Simulation summary

When the 189Os Mössbauer spectrum of trigonal Ba3Y2OsO9 (space group P-3m1) is calculated with DFT (r2SCAN), the osmium isomer shift δIS (rel. to Ir-189 source) is -1.01 mm/s. When cubic Ni6PdO8 (space group Fm-3m) is calculated with r2SCAN+U, the E_f is -1.11 eV atom⁻¹.